Computed values

| Crystal | Symmetry | System | Method | Result |
|---|---|---|---|---|
| CaH4C4O6 | C2221 | at 300 K | r²SCAN | phonon frequency below which 50% of the heat is carried 64 1/cm |
| RuRh8 | I4/mmm | (100) surface, 12.0 Å film | HSE | electronic DOS in a window of about ±0.2 eV centered on the Fermi energy 0.773 states/eV per atom |
| Au3 Ba1 Sb1 | No. 63 | - | r²SCAN+rVV10 | shortest Au–Sb bond length 2.63 Å; shortest Au–Au bond length 2.78 Å; shortest Ba–Au bond length 3.47 Å |
| Ag1 As1 K1 Rb1 | No. 11 | - | r²SCAN+rVV10 shifted to the HSE06 gap | real part of the refractive index at 589 nm with the electric field 38° off the a axis 2.64; index of refraction at 589 nm for light polarized 52° from the c-axis 3.26; n (E ∥ b, λ = 589 nm) 3.63 |